DFT results

We ran HSE06 on Cu2AuTe6 (P-31m) and found that its unit cell volume (Z = 1) is 217.7 Å³. When wurtzite-stannite Cu2MgSiSe4 is calculated with PBE, the unit cell volume is 366.6 Å³ and the number of atoms in the cell is 16. We ran HSEsol on Cs3Sb2I9 (P-3m1, no. 164) and found that its unit cell volume is 628.6 Å³, its number of formula units Z is 1 and its volume per atom is 44.90 Å³. When Mg2Cu3Zn (P63/mmc) is calculated with r²SCAN, the unit cell volume (12 atoms) is 172.7 Å³. We ran r²SCAN on Cu2BaSe2 (I4/mmm, no. 139) and found that its unit cell volume is 215.0 Å³ and its number of atoms in the cell is 10. When NbTi5 (Pmm2, no. 25) is calculated with PET-OMAD-S (machine-learned potential), the unit cell volume (6 atoms) is 100.1 Å³. When beta-MgCl2 (P-3m1, no. 164) is calculated with r2SCAN+D4, the unit cell volume (3 atoms) is 66.33 Å³. When HfTm2CaS6 (R3, no. 146) is calculated with r²SCAN, the unit cell volume (hexagonal axes, 30 atoms) is 710.4 Å³. When Li2CdTiO4 (Pmn21) is calculated with HSE06, the unit cell volume is 193.4 Å³, the number of atoms in the cell is 16 and the volume per atom is 12.09 Å³. We ran rev-vdW-DF2 on TeS2 (R-3m, no. 166) and found that its unit cell volume (hexagonal axes) is 223.6 Å³ and its number of formula units Z is 3. We ran r²SCAN on Zn3Ca2Ge (Fmmm, no. 69) and found that its unit cell volume (48 atoms) is 1005 Å³ and its volume per atom is 20.93 Å³. We ran r2SCAN+rVV10 on B1 LaSb and found that its unit cell volume is 278.6 Å³, its number of atoms in the cell is 8 and its volume per atom is 34.83 Å³. When IrLuGe (Pnma, no. 62) is calculated with r²SCAN, the unit cell volume (12 atoms) is 213.2 Å³. When Tl3Sr5 (I4/mcm, no. 140) is calculated with r2SCAN+rVV10, the unit cell volume is 1231 Å³, the number of formula units Z is 4 and the volume per atom is 38.48 Å³. We ran SevenNet-l3i5 (machine-learned potential) on Mg4SnSe5 (R-3m) and found that its unit cell volume (hexagonal axes) is 670.3 Å³ and its number of formula units Z is 3. When Nb4O5 (Cmmm, no. 65) is calculated with r²SCAN, the unit cell volume is 221.8 Å³, the number of formula units Z is 2 and the volume per atom is 12.32 Å³. When CsCl-type NiAl is calculated with PBEsol, the unit cell volume (Z = 1) is 23.45 Å³ and the volume per atom is 11.72 Å³. We ran PET-OMAD-S (machine-learned potential) on Ga2Zr (Cmcm, no. 63) and found that its unit cell volume (12 atoms) is 213.5 Å³ and its volume per atom is 17.79 Å³. We ran r²SCAN on Au2CuCa5 (Pbam, no. 55) and found that its unit cell volume (Z = 2) is 447.2 Å³. We ran LDA on GaBPSb (I212121, no. 24) and found that its unit cell volume (16 atoms) is 293.0 Å³. When L12 CoNi3 (Pm-3m, no. 221) is calculated with HISS, the unit cell volume is 44.33 Å³, the number of formula units Z is 1 and the volume per atom is 11.08 Å³. When In12PtSc4 (Im-3m, no. 229) is calculated with r²SCAN, the unit cell volume is 775.2 Å³, the number of formula units Z is 2 and the volume per atom is 22.80 Å³. When Al2AgCuS2Te2 (P1, no. 1) is calculated with PET-OMat-S (machine-learned potential), the unit cell volume is 195.4 Å³ and the number of formula units Z is 1. When Mg6HgGa2 (P-62m) is calculated with r²SCAN, the unit cell volume (Z = 1) is 181.3 Å³ and the volume per atom is 20.15 Å³.